r²SCAN run on monoclinic SnRuLa (space group C2/m) finished: Vzz at the La nucleus = 14.7 ×10²¹ V/m², EFG asymmetry (La) = 0.32, absolute value of the nuclear quadrupole coupling constant of lanthanum = 73.1 MHz, highest ν_NQR(La) = 15.5 MHz, Vzz at the Ru nucleus = 16.5 ×10²¹ V/m², EFG asymmetry (Ru) = 0.53
r²SCAN run on orthorhombic Mo2LuKO8 (space group Pbcn) finished: Vzz at the K nucleus = 1.49 ×10²¹ V/m², EFG asymmetry (K) = 0.26, absolute value of the nuclear quadrupole coupling constant of potassium = 2.18 MHz, highest ν_NQR(K) = 1.10 MHz, Vzz at the Lu nucleus = -14.3 ×10²¹ V/m², EFG asymmetry (Lu) = 0.52
r²SCAN run on B19 PdTi finished: Vzz at the Ti nucleus = 1.42 ×10²¹ V/m², EFG asymmetry (Ti) = 0.87, absolute value of the nuclear quadrupole coupling constant of titanium = 8.47 MHz, highest ν_NQR(Ti) = 1.67 MHz
r²SCAN run on orthorhombic Ga2MnTi8 (space group Immm) finished: Vzz at the Mn nucleus = 5.18 ×10²¹ V/m², EFG asymmetry (Mn) = 0.55, absolute value of the nuclear quadrupole coupling constant of manganese = 41.3 MHz, highest ν_NQR(Mn) = 11.8 MHz, Vzz at the Ga nucleus = 2.39 ×10²¹ V/m², EFG asymmetry (Ga) = 0.82
r²SCAN run on Ti6TaMo2 (space group C2/m) finished: Vzz at the Ta nucleus = 9.06 ×10²¹ V/m², EFG asymmetry (Ta) = 0.55, absolute value of the nuclear quadrupole coupling constant of tantalum = 694 MHz, highest ν_NQR(Ta) = 144 MHz, Vzz at the Mo nucleus = 4.20 ×10²¹ V/m², EFG asymmetry (Mo) = 0.81
r²SCAN run on triclinic AlIn2TlF6 (space group P-1) finished: Vzz at the Al nucleus = -1.17 ×10²¹ V/m², EFG asymmetry (Al) = 0.71, absolute value of the nuclear quadrupole coupling constant of aluminum = 4.14 MHz, highest ν_NQR(Al) = 1.15 MHz
r²SCAN run on orthorhombic Ag4YCa (space group Cmmm) finished: Vzz at the Ca nucleus = 0.57 ×10²¹ V/m², EFG asymmetry (Ca) = 0.25, absolute value of the nuclear quadrupole coupling constant of calcium = 0.560 MHz, highest ν_NQR(Ca) = 0.119 MHz, Vzz at the Y nucleus = 0.31 ×10²¹ V/m², EFG asymmetry (Y) = 0.77
r²SCAN run on V2CrPt8 (space group C2/m) finished: Vzz at the V nucleus = -0.57 ×10²¹ V/m², absolute value of the nuclear quadrupole coupling constant of vanadium = 0.718 MHz, highest ν_NQR(V) = 0.152 MHz, Vzz at the Cr nucleus = -0.65 ×10²¹ V/m², EFG asymmetry (Cr) = 0.82